Calculated properties

According to r²SCAN+U, Cs$_2$U$_3$TaO$_{12}$ (space group C2/m, No. 12) has a mean Bader charge (Cs) of 0.92 e, a mean Bader charge (U) of 3.01 e, a mean Bader charge (Ta) of 3.07 e and a mean Bader charge (O) of -1.16 e.

According to r²SCAN+rVV10, R-3m PdCoO2(01-15) on R-3m MgCN2(11-20) has a shortest distance across of 2.07 Å and an interface dipole of 0.66 eV.

According to HSEsol, BaMg$_9$Al$_3$ (space group C2/m, No. 12) has a density of states within about 0.4 eV of the Fermi level of 0.354 states/eV per atom.

According to DFT-HSE06, LiCa$_2$Mn$_2$P$_3$ (space group P6$_3$/mmc, No. 194) has a theoretical band gap of 1.1 eV.

According to DFT-r2SCAN, lithium gadolinium tetraphosphate (space group C2/c, No. 15) has an other spins edge below the valence band top of 0.04 eV and an other spins edge above the conduction band bottom of 1.56 eV.

At the DFT-r2SCAN level, Sc$_2$Ni$_5$As$_3$ (space group Cmc2$_1$, No. 36) shows a states at the Fermi level of 0.57 per eV per atom.

When Tm2S3 (cubic) is measured, the band gap is 2.43 eV. According to GW (G0W0 from r²SCAN), Tm2S3 (space group R-3c) (remark: 4f levels left out) has a theoretical band gap of 4.2 eV.

At the DFT-r2SCAN level, Sr2CuO2F2 (space group I4/mmm) shows a bulk over shear modulus of 2.61, a longitudinal sound speed of 5.40 km/s, a transverse sound speed of 2.72 km/s, a mean sound speed of 3.05 km/s, a Debye temperature of 376 K and a minimum lattice thermal conductivity of 1.0 W/(m K).

At the DFT-r2SCAN level, Zr4RhIr (space group I422) shows a wavelength (dip in reflectance) of 690 nm and a reflectance (dip in reflectance) of 53 %.

According to r²SCAN+rVV10, ordered CsI$_{0.625}$Br$_{0.375}$ (space group R$\bar{3}$m, No. 166) has a mean Bader basin volume (Cs) of 41.9 Å³, a mean Bader basin volume (I) of 63.1 Å³ and a mean Bader basin volume (Br) of 50.3 Å³.

At the r²SCAN+rVV10 level, C$_{20}$H$_8$CoN$_6$S$_8$ (space group P$\bar{1}$, No. 2) shows a theoretical band gap of 0.7 eV.

At the HSE06 with spin–orbit coupling level, HfAuGa (space group P$\bar{6}$m2, No. 187) shows a undoped Seebeck coefficient (300 K) of -14 μV/K, a undoped Seebeck coefficient (600 K) of -17 μV/K and a undoped Seebeck coefficient (900 K) of -14 μV/K.